Computed values

formula, symmetry, method, result
Ga2PtIrFe2Ti2, P-4m2, r²SCAN, formation energy relative to the convex hull 56 meV per atom; cohesive energy (E_coh) 5.26 eV/atom; electronic density of states at the Fermi level N(E_F) 0.27 per eV per atom; unrenormalised electronic heat capacity coefficient 5.12 mJ/(mol K²); calculated density 11.11 g/cm^3; formation enthalpy with spin-orbit coupling -0.603 eV/atom
V3Tl5Cl12, P-62m, r2SCAN+U+rVV10, formation energy relative to the convex hull 15 meV per atom; electronic density of states at the Fermi level N(E_F) 0.24 per eV per atom; unrenormalised electronic heat capacity coefficient 11.4 mJ/(mol K²); calculated density 5.01 g/cm^3; formation enthalpy with spin-orbit coupling -1.330 eV/atom